Simulation summary

| crystal | space group | functional | result |
|---|---|---|---|
| BaY2Ag3 | P4/mmm | mBEEF | cell volume 161.9 Å³; number of atoms in the cell 6 |
| ZnVO3 | Cmcm | PBEsol | conventional cell volume 276.2 Å³; number of formula units Z 4 |
| RhPoBr | C2/m | PET-MAD-S 1.6+D3(BJ) (machine-learned potential) | volume of the unit cell (Z = 4) 301.3 Å³ |
| CuAgP | F-43m | HSE06 | cell volume 195.4 Å³; number of atoms in the cell 12 |
| MnRhIr | P4/mmm | r2SCAN | unit cell volume (Z = 12) 490.3 Å³ |
| Ga4As2BrCl | Pm | PBEsol | unit cell volume 216.3 Å³; number of atoms in the cell 8 |
| La7Ru3 | Pnma | r2SCAN+rVV10 | conventional cell volume (Z = 4) 1162 Å³ |
| Ga3BN2P2 | P-4m2 | PET-OMAD-S (machine-learned potential) | unit cell volume 106.4 Å³; number of formula units Z 1; volume per atom 13.30 Å³ |
| IrSi4O10 | P4/ncc | rVV10 | cell volume (60 atoms) 839.0 Å³; volume per atom 13.98 Å³ |
| CaAuGa3 | Cmcm | r2SCAN | unit cell volume 395.8 Å³; number of atoms in the cell 20 |
| Ti4Co2Al5 | P2/m | r2SCAN | volume of the unit cell (Z = 1) 168.2 Å³; volume per atom 15.29 Å³ |
| Pb3TiO5 | I4/mcm | MACE-MPA-0 (machine-learned potential) | unit cell volume 588.2 Å³; number of formula units Z 4; volume per atom 16.34 Å³ |
| Ni2SnCuIn2 | P-6m2 | r2SCAN | unit cell volume 103.4 Å³; number of formula units Z 1; volume per atom 17.23 Å³ |
| TiTa | P-3m1 | r2SCAN | conventional cell volume 71.44 Å³; number of formula units Z 2 |
| Sn8W8O33 | P1 | r2SCAN+U | volume of the unit cell (49 atoms) 669.3 Å³ |
| InAlO3 | R32 | r2SCAN | unit-cell volume (hexagonal axes, Z = 6) 316.2 Å³; volume per atom 10.54 Å³ |
| Co2Pt3Mn4 | C2/m | PBEsol | unit-cell volume 233.4 Å³; number of formula units Z 2 |
| Sr2Ir2AlSi | P4mm | MACE-MPA-0 (machine-learned potential) | cell volume (6 atoms) 145.3 Å³ |
| BaIrRh2In4 | R-3m | PBEsol | unit-cell volume (hexagonal axes) 528.1 Å³; number of atoms in the cell 24; volume per atom 22.01 Å³ |
| BaCu2O2 | I41/amd | LDA+U | unit-cell volume 309.7 Å³; number of atoms in the cell 20; volume per atom 15.49 Å³ |
| SnIr3Te5 | P2/m | r2SCAN | volume of the conventional unit cell (18 atoms) 427.5 Å³; volume per atom 23.75 Å³ |
| TlBi2O2Cl5 | C2/m | HSE06+D3 | conventional cell volume 886.8 Å³; number of atoms in the cell 40 |
| MgZnO2 | Cm | rigid-ion Morse (force field) | volume of the conventional unit cell (16 atoms) 189.5 Å³ |
| Pt3SSe2Te3 | P3m1 | r2SCAN+rVV10 | conventional cell volume 203.7 Å³; number of formula units Z 1; volume per atom 22.63 Å³ |
| Hf3VN4 | Imm2 | r2SCAN | cell volume V 173.6 Å³; number of atoms in the cell 16 |
| SnPt4S7Se3 | P3m1 | rev-vdW-DF2 | conventional cell volume (Z = 1) 297.6 Å³ |
| Ag2CuSn | Pmm2 | RPBE | unit cell volume (Z = 2) 151.4 Å³ |
| Cr2CoPb | Fm-3m | SevenNet-l3i5 (machine-learned potential) | cell volume (16 atoms) 244.2 Å³; volume per atom 15.26 Å³ |
| Au3AgIn3Sb2 | C2221 | HSE06 | cell volume (36 atoms) 867.7 Å³; volume per atom 24.10 Å³ |
| Ti5Sn3 | P63/mcm | PBEsol | cell volume (Z = 2) 295.4 Å³ |
| Ta5W6Mo | Immm | EAM (force field) | unit-cell volume 398.5 Å³; number of atoms in the cell 24 |
| TaAu5 | P-62m | HSE06 | unit cell volume (6 atoms) 103.6 Å³ |